Computed values

According to r2SCAN+rVV10, triclinic C₂₀H₂₀N₁₀NiO₂S₄ (P1̄) has an n-type DOS effective mass of 7.4 m_0, an effective density of states in the conduction band at room temperature of 5e+20 per cm³, an energy distance from the lowest conduction band to the next of 0.02 eV, a hole density-of-states effective mass of 18 m_0, a valence-band effective DOS at room temperature of 1.9e+21 per cm³ and a VB1–VB2 splitting of 0.12 eV. According to hybrid DFT (HSE06), conduction electrons in rhombohedral TlDySe₂ (R3̄m) has an absolute Seebeck coefficient S(T = 900 K) at doping level N = 1e+18 cm⁻³ of -764 μV K⁻¹, an absolute Seebeck coefficient S(T = 900 K) at doping level N = 1e+19 cm⁻³ of -566 μV K⁻¹, an absolute Seebeck coefficient S(T = 900 K) at doping level N = 1e+20 cm⁻³ of -368 μV K⁻¹ and an absolute Seebeck coefficient S(T = 900 K) at doping level N = 1e+21 cm⁻³ of -180 μV K⁻¹. According to DFT (r2SCAN), cubic TiVFe₄ (F4̄3m) has an E_f of -0.1 eV/atom. At the r2SCAN+rVV10 level, tetragonal Au₆PbSn (P4/nmm) shows a magnetic moment of 0.0 μB/atom. According to DFT (r2SCAN), Y2Zn2TaN5 (C2/m) has a cell volume per atom of 13 Å³/atom. According to DFT (r2SCAN), trigonal Cs₃CaCd₂F₉ (P3̄m1) has an energy above the ground-state hull of 0.0 meV per atom, an energy of cohesion of 4.01 eV/atom and a ρ of 5.11 g/cm^3. At the DFT (r2SCAN) level, Y6C2NO3 (C2/m) (at 2 GPa) shows a frequency of the lowest Γ-point optical mode (negative values denote imaginary frequencies) of 142.6 cm⁻¹. According to DFT (r2SCAN), tetragonal Na₂BeGeSe₄ (I4̄) has a VB1–VB2 splitting of 0.50 eV. At the DFT (r2SCAN) level, tetragonal Zr₂Ge (I4/mmm) shows a Re(ε) at 633 nm of -0.01 and an absorptive part ε2 of the complex permittivity for 633 nm light of 22. At the anisotropic Eliashberg theory in r2SCAN level, rhombohedral Ba₂CuAg (R3m) shows a Tc (anisotropic Eliashberg, r2SCAN) of 0.0 K. At the r2SCAN+rVV10 with HSE06 band edges level, C on O's site in Te2SO7 (Pmn21) (site 2a at 0 0.36 0.22) (remark: The perfect crystal gains by a distortion that a defect or a carrier set off in another calculation, so it is probably unstable at 0 K, and these numbers are for the undistorted form) shows a N_unpaired (q = +2) of 0.00, a N_unpaired (q = +1) of 1, a N_unpaired (q = 0) of 0.00, a N_unpaired (q = -1) of 1 and a N_unpaired (q = -2) of 0.00. According to DFT-LDA, β-Ga2O3 (C2/m) has a theoretical widest DOS gap near the Fermi level EF of 2.263 eV and a theoretical HOMO-LUMO energy gap ΔEHL of 2.263 eV. When it is measured, the band gap is 4.9 eV (bulk). According to r2SCAN+rVV10, a film of tetragonal GeO₂ (110) on CsS (011) has a separation work of 0.359 J/m2, a smallest cross-interface atomic separation of 2.96 angstrom and an interfacial dipole of 2.61 eV. According to r2SCAN+rVV10, the (01-18) surface of CdInPSe (R3m) (ending in CdInPSe over CdInPSe, from the bulk band edges) has a surface ionization energy of 5.6 eV. At the DFT (r2SCAN) level, monoclinic Nb₃Mn₈Al (Cm) shows an EFG tensor eigenvalue Vzz for Al of 0.95 ×10²¹ V/m², an EFG asymmetry parameter η at the Al site of 0.98, an Al NQCC (absolute value) of 3.35 MHz and a frequency of the uppermost Al NQR line of 0.890 MHz. According to hybrid DFT (HSE06), monoclinic Y₂HfTiN₂O₄ (C2) has a cell volume per atom of 12 Å³/atom. At the DFT (r2SCAN) level, tetragonal MnGa (I4/mmm) shows a density of states at the Fermi level of 0.63 per eV per atom. At the DFT (r2SCAN) level, monoclinic Cu₂GaTeSe₂ (Cc) shows a density of states at the Fermi level of 0.45 per eV per atom. At the DFT (r2SCAN) level, tetragonal FeAl₄ (I4/m) shows a theoretical bandgap of 0.0 eV. According to DFT (r2SCAN), NbWMo (Fmm2) has a C11 of 441 GPa, a C12 of 157 GPa, a C13 of 162 GPa, a C22 of 381 GPa, a C23 of 211 GPa and a C33 of 390 GPa. At the r2SCAN+rVV10 level, melt-quenched amorphous Si₀.₆₅N₀.₂₅H₀.₁ (2.243 g/cm3) (remark: a learned potential made the glass; this method failed its lab check; its conductivities tend to be low) shows a thermal conductivity (Allen-Feldman, 300 K) of 0.703 W/(m·K) and a thermal diffusivity coefficient at room temperature of 0.415 mm²/s. According to r2SCAN with HSE06 band edges, a Cl dopant on an O site (ClO) in monoclinic CaZn₃O₄ (Cm) (Wyck. 2a, frac. coords. 0.31 0 0.29, most defect-favoring growth limit) (remark: further charges may be stable) has a formation energy (charge +1, Fermi level at VBM) of -2.52 eV. At the DFT (r2SCAN) level, GdNiAl2 (Cmcm) shows a theoretical bandgap of 0.0 eV. According to r2SCAN+rVV10, melt-quenched amorphous Ta₂O₅-TiO₂-TeO₂ (molar ratio 8.7:13:78.3) (remark: a learned potential made the glass) has a mass density of 5.785 g/cm^3, a modulus of elasticity in tension of 59.255 GPa, a cation coordination number (mean) of 4.559, an average bond length d_avg of 1.966 angstrom and a per-atom formation energy of -1.699 eV/atom.